DFT results

Crystal  Space group  Method  Result
La3IrIn3Si2  P-62m  r²SCAN  energy above hull (E_hull) 93 meV per atom; energy of cohesion 4.70 eV per atom; density of states at the Fermi level 0.27 per eV per atom; bare Sommerfeld coefficient 5.67 mJ/(mol K²); mass per unit volume 7.70 g/cm³; formation energy E_f calculated with spin–orbit coupling (SOC) -0.758 eV per atom
YbMgGe  Pnma  r²SCAN  energy above hull (E_hull) 10 meV per atom; energy of cohesion 3.20 eV per atom; density of states at the Fermi level 0.69 per eV per atom; bare Sommerfeld coefficient 4.89 mJ/(mol K²); mass per unit volume 6.70 g/cm³; formation energy E_f calculated with spin–orbit coupling (SOC) -0.665 eV per atom
Mg17Ga12  I-43m  r²SCAN  energy above hull (E_hull) 52 meV per atom; energy of cohesion 2.29 eV per atom; density of states at the Fermi level 0.32 per eV per atom; bare Sommerfeld coefficient 21.8 mJ/(mol K²); mass per unit volume 3.72 g/cm³
Ca2NiRh4As3  P-4m2  r²SCAN  energy above hull (E_hull) 43 meV per atom; energy of cohesion 4.68 eV per atom; density of states at the Fermi level 0.51 per eV per atom; bare Sommerfeld coefficient 12.0 mJ/(mol K²); mass per unit volume 7.46 g/cm³
LaAuH  P4/nmm  r²SCAN  energy above hull (E_hull) 0.0 meV per atom; energy of cohesion 4.04 eV per atom; density of states at the Fermi level 0.50 per eV per atom; bare Sommerfeld coefficient 3.54 mJ/(mol K²); mass per unit volume 9.61 g/cm³; formation energy E_f calculated with spin–orbit coupling (SOC) -0.810 eV per atom
Ta2VRh5  Pbam  r²SCAN  energy above hull (E_hull) 13 meV per atom; energy of cohesion 6.55 eV per atom; density of states at the Fermi level 0.47 per eV per atom; bare Sommerfeld coefficient 8.88 mJ/(mol K²); mass per unit volume 13.17 g/cm³; formation energy E_f calculated with spin–orbit coupling (SOC) -0.582 eV per atom
ErCoGa5  P4/mmm  r²SCAN  energy above hull (E_hull) 0.0 meV per atom; density of states at the Fermi level 0.25 per eV per atom; bare Sommerfeld coefficient 4.13 mJ/(mol K²); mass per unit volume 8.19 g/cm³
Sr4YMg5  P4/mmm  r²SCAN  energy above hull (E_hull) 41 meV per atom; energy of cohesion 2.03 eV per atom; density of states at the Fermi level 0.84 per eV per atom; bare Sommerfeld coefficient 19.9 mJ/(mol K²); mass per unit volume 2.68 g/cm³
SrNiAgGe2  I-4m2  r²SCAN  energy above hull (E_hull) 107 meV per atom; energy of cohesion 3.76 eV per atom; density of states at the Fermi level 0.56 per eV per atom; bare Sommerfeld coefficient 6.60 mJ/(mol K²); mass per unit volume 6.81 g/cm³
Y6Fe2Cu  Immm  r²SCAN  energy above hull (E_hull) 100 meV per atom; energy of cohesion 4.17 eV per atom; density of states at the Fermi level 0.99 per eV per atom; bare Sommerfeld coefficient 20.97 mJ/(mol K²); mass per unit volume 5.22 g/cm³
CaYPdGa  F-43m  r²SCAN  energy above hull (E_hull) 111 meV per atom; energy of cohesion 3.93 eV per atom; density of states at the Fermi level 0.58 per eV per atom; bare Sommerfeld coefficient 5.44 mJ/(mol K²); mass per unit volume 5.67 g/cm³
SmCr2B6  Immm  r²SCAN  energy above hull (E_hull) 13 meV per atom; density of states at the Fermi level 0.33 per eV per atom; bare Sommerfeld coefficient 6.93 mJ/(mol K²); mass per unit volume 6.28 g/cm³; total magnetic moment without the 4f contribution 0.00 μB per formula unit